Crystal	Space group	Theory	Result
Na₂MnO₃	#12	r²SCAN	volume of the unit cell (24 atoms) 245.8 Å³; volume per atom 10.24 Å³
hexagonal Sb₂Te	-	r²SCAN+D4	unit cell volume (Z = 3) 280.5 Å³